We ran DFT (PBE) on Ag5Ba2LaS6 in C2/m and found that its unit cell volume is 680.1 Å³ and its number of atoms in the cell is 28.
When Sn2MgSr2BaO8 in #164 is calculated with DFT (PBE), the unit cell volume is 222.2 Å³, the number of formula units Z is 1 and the volume per atom is 15.87 Å³.